DFT results

formula & space group & case & theory & remark & result \\
\hline
10H-ZnS & P63mc & -1.5% biaxial strain in the (11-20) plane & PBEsol & - & strain energy 3.728 meV per atom; average in-plane normal stress (+ tensile, − compressive) -2.071 GPa \\
rubidium zinc beryllium fluoride Rb$_{2}$Zn$_{3}$BeF$_{12}$ & R-3m & - & r²SCAN & - & ΔE$_{f}$ -2.55 eV atom⁻¹ \\
HfZrO4 & Pc & Sc on Hf's site next to Ta on Hf's site, an ordered alloy & HSE06 & some electrons of Sc_Hf–Ta_Hf(-4) may be the host's own & (4-/-) transition level above the valence band 5.21 eV; (4-/-) transition level below the conduction band 0.37 eV \\
Zr$_{5}$PtGa$_{2}$ intermetallic & I4/mcm & - & r²SCAN & - & Ga 4p electron count per atom (filled states) 2.5; normalized first moment of the occupied Ga 4p projected density of states about E$_{F}$ -2.19 eV \\
SnHfO3 & Pm-3m & - & rSCAN & - & volume per atom 14.0 Å^3/atom \\
YCo3Al2 & P6/mmm & - & r²SCAN & - & 450 nm reflectance 48 %; 550 nm reflectance 53 %; 633 nm reflectance 55 %; 650 nm reflectance 55 % \\
yttrium copper silicide Y$_{2}$CuSi & Amm2 & - & r²SCAN & - & shear modulus G 49.0 GPa; modulus of elasticity 121 GPa; Poisson ratio 0.24; density 5.04 g/cm³; bulk modulus B 77.3 GPa; A$_{U}$ 0.20 \\
lithium gold gallium germanide Li$_{2}$Au$_{2}$GaGe & P-6m2 & - & r²SCAN & - & EFG asymmetry (Ge) 0.00; unsigned quadrupole coupling constant (QCC) of Ge 55.1 MHz; frequency of the uppermost Ge NQR line 9.18 MHz \\
PtAgZn$_{2}$ intermetallic & Fm-3m & - & PBEsol & - & volume per atom 14.5 Å^3/atom \\
C$_{16}$H$_{10}$CoN$_{12}$ & C2/m & - & r2SCAN+rVV10 & - & ⟨V$_{Bader}$⟩(Co) 8.9 Å^3; ⟨V$_{Bader}$⟩(C) 10.3 Å^3; ⟨V$_{Bader}$⟩(N) 15.9 Å^3; ⟨V$_{Bader}$⟩(H) 5.7 Å^3 \\
potassium silver carbide KAgC$_{2}$ & P4$_{2}$/mmc & - & r²SCAN & doubtful: two programs disagree under PBEsol & volume per atom 24.7 Å^3/atom \\
Cd5Hg3S8 & P3m1 & Te substituting for S (site 3 of 8), 1 in 24 & HSE06 & - & theoretical energy of the lowest unoccupied state relative to the highest occupied state 1.012 eV \\